| compound | symmetry | method | result |
|---|---|---|---|
| cubic SnBaO3 | - | GGA-PBEsol | cell volume V (5 atoms) 70.03 Å³; volume per atom 14.01 Å³ |
| Si5C4Sn | R3m | GFN1-xTB (tight binding) | cell volume V (hexagonal axes, 30 atoms) 432.6 Å³ |
| ZrAs2 | Pnma, orthorhombic | PET-OMat-S (machine-learned potential) | cell volume V 231.9 Å³; number of atoms in the cell 12; volume per atom 19.32 Å³ |
| anti-CdI2-type Ti2O | - | PET-OMAD-S (machine-learned potential) | cell volume V (3 atoms) 35.63 Å³ |
| Al2PSb | R3m, rhombohedral | MACE-MPA-0 (machine-learned potential) | cell volume V (hexagonal axes, 12 atoms) 296.6 Å³ |
| SnCoHf | P-62m, hexagonal | r²SCAN | cell volume V 155.1 Å³; number of formula units Z 3 |
| Ca2AsCl | P3m1, trigonal | PET-MAD-S 1.6 (machine-learned potential) | cell volume V 119.7 Å³; number of atoms in the cell 4 |
| FeSbO4 | Cm | r²SCAN | cell volume V 399.2 Å³; number of formula units Z 6; volume per atom 11.09 Å³ |
| Na4UO11C3 | Cc, monoclinic | HSE | cell volume V (Z = 4) 975.8 Å³ |
| Tc3CO | P-3m1 | r²SCAN | cell volume V (Z = 2) 116.5 Å³ |
| WCrF6 | R32, rhombohedral | r2SCAN+U | cell volume V (hexagonal axes) 619.2 Å³; number of atoms in the cell 48; volume per atom 12.90 Å³ |
| Sb2OS2 | P4/nmm, tetragonal | HSE06+D3 | cell volume V (Z = 2) 190.5 Å³ |
| Ni2SeI | Pmmn, orthorhombic | r2SCAN+rVV10 | cell volume V 167.7 Å³; number of formula units Z 2 |
| BAl5N4P2 | P3m1, trigonal | PET-MAD-S 1.6 (machine-learned potential) | cell volume V (12 atoms) 145.0 Å³ |
| Co3Ti3Ge2Si | P-6, hexagonal | GGA-PBEsol | cell volume V 117.4 Å³; number of atoms in the cell 9 |
| PbSi4C5 | P3m1, trigonal | GGA-PBE | cell volume V (Z = 1) 120.3 Å³ |
| Li3TaO4 | I-43m | r²SCAN | cell volume V 593.7 Å³; number of atoms in the cell 64 |
| Ni2Y2O7 | Fd-3m, cubic | r2SCAN+U+rVV10 | cell volume V 937.2 Å³; number of formula units Z 8 |
| KNCO | R3m, rhombohedral | GGA-PBEsol | cell volume V (hexagonal axes, Z = 3) 236.7 Å³ |
| CoZrGe | P4/nmm, tetragonal | MACE-MPA-0 (machine-learned potential) | cell volume V (6 atoms) 95.14 Å³ |
| Mn2CoCs2Se4 | C222, orthorhombic | GGA-PBE | cell volume V (Z = 2) 516.8 Å³; volume per atom 28.71 Å³ |
| cubic ScK3F6 | Fm-3m, cubic | GGA-PBEsol | cell volume V (Z = 4) 712.7 Å³ |
| AlGaCu2Se4 | I-4, tetragonal | PET-OMat-S (machine-learned potential) | cell volume V (16 atoms) 358.4 Å³; volume per atom 22.40 Å³ |
| CuCs2Cl4 | Pnma, orthorhombic | MS2 | cell volume V 938.6 Å³; number of formula units Z 4; volume per atom 33.52 Å³ |
| gray Se | - | r2SCAN+rVV10 | cell volume V 80.54 Å³; number of atoms in the cell 3; volume per atom 26.85 Å³ |
| InHg2AgTe4 | I-42m, tetragonal | HSE06+D3 | cell volume V 526.1 Å³; number of atoms in the cell 16 |
| EuK2GeSe5 | P2_1/c, monoclinic | PBE+D3 | cell volume V 1012 Å³; number of atoms in the cell 36 |
| HfGe7N8O4 | Imm2, orthorhombic | HSE | cell volume V (40 atoms) 540.2 Å³ |
| GaAlPdLaGe | C2, monoclinic | r²SCAN | cell volume V 196.6 Å³; number of atoms in the cell 10; volume per atom 19.66 Å³ |
| Ga2La4O9 cuspidine | - | r²SCAN | cell volume V (60 atoms) 980.4 Å³; volume per atom 16.34 Å³ |
| YAuOSe | Cmme | GGA-PBEsol | cell volume V 291.6 Å³; number of atoms in the cell 16 |
| Co2Pd2Ag5Sn3 | P3m1 | GGA-PBEsol | cell volume V 197.5 Å³; number of atoms in the cell 12 |